{"formula": "Li3AmO4", "sg": "I4/mmm", "xc": "r2SCAN", "mn* parallel to the (001) plane [m_e]": 4.2}
{"formula": "YMg3Ag2", "sg": "C2/m", "xc": "r2SCAN", "Y 4d contribution to N(EF) in states per eV per Y atom": 1.35, "Ag 4d contribution to N(EF) in states per eV per Ag atom": 0.041}
{"formula": "AgLiMnAsTe4", "sg": "I-4", "xc": "HSE06", "magnetic moment per atom [μ_B/atom]": 0.50}
{"formula": "Rb4PbO3", "sg": "Pbca", "xc": "r2SCAN", "number of electrons in occupied 2p states per O atom": 5.2, "centre of gravity of the occupied O 2p states with respect to the top of the valence band [eV]": -1.21}
{"formula": "CdHgZn2Te4", "sg": "P3m1", "xc": "PET-OMat-S (machine-learned potential)", "lowest zone-center optical phonon frequency (negative if imaginary) [cm^-1]": 20.84}
{"formula": "TaNb2O6", "sg": "P42/mnm", "xc": "r2SCAN", "number of electrons in occupied 5d states per Ta atom": 2.4, "tantalum 5d band centre (filled states only, Fermi level at zero) [eV]": -7.00, "number of electrons in occupied 4d states per Nb atom": 3.0, "niobium 4d band centre (filled states only, Fermi level at zero) [eV]": -4.51, "number of electrons in occupied 2p states per O atom": 4.9, "oxygen 2p band centre (filled states only, Fermi level at zero) [eV]": -5.91}
{"formula": "Tl2ZnSiTe4", "sg": "I-42m", "case": "(100) surface, 16.7 Å film", "xc": "r2SCAN", "calculated direct band gap [eV]": 1.028}
{"formula": "LaNiRh2Ga4", "sg": "R-3m", "xc": "r2SCAN", "number of electrons in occupied 5d states per La atom": 2.1, "lanthanum 5d band centre (filled states only, Fermi level at zero) [eV]": -2.02, "number of electrons in occupied 4f states per La atom": 0.1, "lanthanum 4f band centre (filled states only, Fermi level at zero) [eV]": -1.38, "number of electrons in occupied 3d states per Ni atom": 8.9, "nickel 3d band centre (filled states only, Fermi level at zero) [eV]": -2.12}